Calculated properties

Calculations on Ga2GeS (#122) with DFT-r2SCAN yield a magnetic moment of 0.00 μB/atom.
Calculations on Cu2Lu2O5 (#33) with DFT-r2SCAN yield a magnetic moment of 0.00 μB/atom.